Q: What does PBEsol give for InGa$_4$PSb$_4$ (I$\bar{4}$)?
A: The elastic constant C33 is 84.91 GPa, the elastic constant C44 is 39.54 GPa, the Poisson's ratio (Hill average) is 0.258, the Vickers hardness (empirical estimate) is 4.748 GPa, the longitudinal speed of sound in a polycrystal is 4.191 km/s and the transverse speed of sound in a polycrystal is 2.395 km/s.

Task: estimate the r2SCAN result for Y2CuAl (Amm2).
Answer: electrons per atom (filled shells, Y 4d) 2.0, band centre from the Fermi level (filled shells, Y 4d) -1.52 eV, electrons per atom (filled shells, Cu 3d) 9.7, band centre from the Fermi level (filled shells, Cu 3d) -3.09 eV, electrons per atom (filled shells, Al 3p) 2.6 and band centre from the Fermi level (filled shells, Al 3p) -1.78 eV